Calculated properties

Q: What does DFT-r2SCAN give for Zn$_{3}$GaAl in C2/m, monoclinic?
A: The interband ε$_{2}$ at 0.5 eV is 127, the interband ε$_{2}$ at 0.75 eV is 119, the interband ε$_{2}$ at 1 eV is 106, the interband ε$_{2}$ at 1.25 eV is 80, the interband ε$_{2}$ at 1.5 eV is 56 and the interband ε$_{2}$ at 2 eV is 32.

Q: What does DFT-PBEsol give for RuIr$_{2}$Ge in Fm$\bar{3}$m, cubic?
A: The D$_{calc}$ is 16.19 g/cm^3, the mean distance to the closest neighbouring atom is 2.649 Å, the a-axis lattice constant is 6.118 Å and the ⟨d⟩ from the Ru site to its 8 NNs is 2.649 Å.

Task: estimate the r2SCAN+rVV10 result for TbAg(C₂O₄)(SO₄)·H₂O in C2/m, no. 12.
Answer: EFG tensor eigenvalue V$_{zz}$ for Ag 9.39 ×10²¹ V/m², Ag-site field-gradient asymmetry parameter 0.75, EFG tensor eigenvalue V$_{zz}$ for S -1.60 ×10²¹ V/m², S-site field-gradient asymmetry parameter 0.13, S quadrupolar coupling constant C$_{Q}$ (absolute value) 2.68 MHz and highest zero-field quadrupole resonance frequency of the S nuclei 1.34 MHz

Task: estimate the DFT-r2SCAN result for TaNbMo$_{2}$ in F$\bar{4}$3m, cubic.
Answer: D$_{calc}$ 11.62 g/cm^3, mean distance to the closest neighbouring atom 2.785 Å, a-axis lattice constant 6.432 Å and minimum nearest-neighbour distance for Mo 2.785 Å

Q: What does r2SCAN+rVV10 give for Sr$_{3}$Ga$_{2}$P$_{4}$ in Pnnm, orthorhombic?
A: The atomic volume is 24.7 Å³/atom.

Q: What does DFT-r2SCAN give for La$_{12}$Ni$_{6}$Si in Im$\bar{3}$, cubic?
A: The electron count per formula unit in the interstitial region is 0.42.

Q: What does r2SCAN+U shifted to the HSE06 gap give for UTiF$_{6}$ in Immm, orthorhombic?
A: The direct optical absorption onset E$_{onset}$ at 10 μm⁻¹ is 1.71 eV and the ideal PCE at 0.5 μm absorber thickness (direct transitions only) is 14.9 %.

Task: estimate the DFT-r2SCAN result for Ni$_{6}$Ge$_{2}$H in Fm$\bar{3}$m, cubic.
Answer: CIE 1976 lightness 84, CIELAB a* (+ red, − green) 2, b* (CIELAB color) 9 and CIELAB chroma 9

Q: What does DFT-r2SCAN give for Cs3Rb2OsO6 in C2/m?
A: The onset of opposite-spin states below the top of the valence band is 1.48 eV and the E$_{CBM}$(opposite spin) − E$_{CBM}$ is 0.19 eV.

Task: estimate the r2SCAN+rVV10 result for Cs2PaSnTe4 in P2/m.
Answer: magnitude of the spin contribution to the protactinium magnetic moment in the presence of SOC 0.89 Bohr magnetons and total spin magnetic moment with spin-orbit coupling 0.93 μB per formula unit

Q: What does DFT-HSE06 give for diaspore (aluminum oxyhydroxide)?
A: The calculated E$_{g}$ (direct) is 7.63 eV and the calculated E$_{g}$ (with SOC) is 7.63 eV.

Q: What does DFT-r2SCAN give for Ti3ZnB4 in Pmmm?
A: The interband ε$_{2}$ at 0.5 eV is 37, the interband ε$_{2}$ at 0.75 eV is 45, the interband ε$_{2}$ at 1 eV is 32, the interband ε$_{2}$ at 1.25 eV is 28, the interband ε$_{2}$ at 1.5 eV is 26 and the interband ε$_{2}$ at 2 eV is 22.

Q: What does DFT-HSE06 give for a W substitutional on Nb (WNb) in Ba$_{2}$Nb$_{2}$O$_{7}$ in Cmc2$_{1}$, orthorhombic (site at 0 0.34 0.45, multiplicity 4, Wyckoff letter a) (remark: further charges may be stable)?
A: The (+1/0) thermodynamic transition level above the valence band edge is 3.88 eV, the (+1/0) thermodynamic transition level below the conduction band edge is 0.38 eV, the (0/−1) thermodynamic transition level above the valence band edge is 3.93 eV and the (0/−1) thermodynamic transition level below the conduction band edge is 0.33 eV.

Task: estimate the DFT-r2SCAN result for MnCmSe$_{3}$ in Cmcm, orthorhombic.
Answer: formation energy from the elements -1.39 eV atom⁻¹

Q: What does DFT-r2SCAN give for Ca2LaCu2GaO7 in Ima2?
A: The energy above the hull (EAH) is 47 meV/atom, the energy of cohesion is 5.31 eV atom⁻¹ and the D$_{calc}$ is 5.29 g/cm^3.

Task: estimate the r2SCAN+U shifted to the HSE06 gap result for Li$_{5}$MoO$_{5}$ in C2/m, monoclinic.
Answer: calculated onset–gap separation (E$_{onset}$ − E$_{gap}$) 0.47 eV, direct optical absorption onset E$_{onset}$ at 10 μm⁻¹ 3.27 eV, direct-transition absorption coefficient α(589 nm) 1.8 per μm and ideal PCE at 0.5 μm absorber thickness (direct transitions only) 13.6 %

Task: estimate the DFT-r2SCAN result for Ba$_{2}$MgGe$_{2}$O$_{7}$ in P$\bar{4}$2$_{1}$m, tetragonal.
Answer: atomic volume 16.3 Å³/atom

Q: What does HSE06+D3 give for a 2D sheet of Cu$_{2}$ZrS$_{3}$ in P2$_{1}$/m, monoclinic (1 monolayer)?
A: The mean distance to the closest neighbouring atom is 2.340 Å, the out-of-plane distance between the outermost atoms is 3.119 Å, the a-axis lattice constant is 3.636 Å and the lattice parameter b is 11.01 Å.

Q: What does DFT-r2SCAN give for Rh2O3(II)-type alumina?
A: The centroid of the Al-projected phonon DOS is 422 cm⁻¹ and the centroid of the O-projected phonon DOS is 541 cm⁻¹.

Task: estimate the DFT (LDA) result for LiHfIrGe in F$\bar{4}$3m, cubic.
Answer: electron effective mass 0.42 m_0

Q: What does r2SCAN + SOC give for V$_{8}$Ga$_{3}$ in C2/m, monoclinic?
A: The magnetocrystalline anisotropy constant is 0.066 MJ/m³ and the anisotropy energy E$_{ani}$ is 0.010 meV per magnetic atom.

Q: What does DFT-r2SCAN give for Tl$_{2}$Pb$_{7}$ in P$\bar{3}$1m, trigonal?
A: The atomic volume is 31.0 Å³/atom.

Q: What does DFT (LDA) give for InLiO$_{2}$ in P6$_{3}$/mmc, hexagonal?
A: The lowest q = 0 optical phonon frequency ν$_{opt}$ (minus sign if imaginary) is -136.2 cm⁻¹.

Q: What does r2SCAN+rVV10 give for Ag$_{2}$AlTe$_{3}$ in Cc, monoclinic (300 K) (remark: metallic, and in good metals electrons carry most of the heat; the lattice part leaves out scattering by electrons, so may be too high)?
A: The a-axis phonon thermal conductivity κ$_{ph}$ is 1.4 W/mK, the lattice thermal conductivity along [010] is 1.2 W/mK and the κ$_{lat}$ (c axis) is 1.4 W/mK.

Task: estimate the DFT-r2SCAN result for DyTaO4 in C2/c (at 600 K).
Answer: cubic anharmonicity of the forces at classical thermal amplitudes as a percentage of the harmonic term 20, four-phonon percentage of the total scattering rate of heat-carrying phonons 10 and coherence contribution to lattice thermal conductivity in percent 18

Task: estimate the DFT-r2SCAN result for Y2AuSn in P21/m.
Answer: CIE 1976 lightness 74, CIELAB a* (+ red, − green) 1, b* (CIELAB color) 10 and CIELAB chroma 10

Q: What does r2SCAN + SOC give for Ba$_{2}$Pb(OH)$_{6}$ in R$\bar{3}$, rhombohedral?
A: The r²SCAN energy gap with spin-orbit interaction is 3.00 eV.

Q: What does r2SCAN and r2SCAN+rVV10 give for silicon monotelluride (SiTe) in Cmc2$_{1}$, orthorhombic?
A: The highest linear electro-optical (Pockels) coefficient is 28.6 pm/V, the largest product of the cubed refractive index and the Pockels coefficient is 1059 pm/V and the largest n³r divided by the dielectric constant along the field is 66.5 pm/V.

Task: estimate the DFT-PBEsol result for PtCuF$_{4}$ in Immm, orthorhombic.
Answer: near-E$_{F}$ spin polarization -65.80 % and largest atomic spin magnetic moment 0.387 Bohr magnetons

Task: estimate the r2SCAN+rVV10 result for C$_{13}$H$_{13}$NO$_{6}$ in P$\bar{1}$, triclinic.
Answer: per-atom electron population of the occupied N(2p) states 1.9 and mean energy of the filled nitrogen 2p states measured from the valence band edge -7.83 eV

Task: estimate the DFT-HSE06 result for Sr3Ti2MoO9 in C2/m.
Answer: calculated band gap 0.65 eV

Q: What does r2SCAN+rVV10 give for indium monoselenide (InSe) in Pnnm, orthorhombic (300 K)?
A: The median phonon mean free path for heat conduction is 52 nm, the median v$_{g}$ (heat carriers) is 1.8 km/s and the median lifetime of heat-carrying phonons is 27 ps.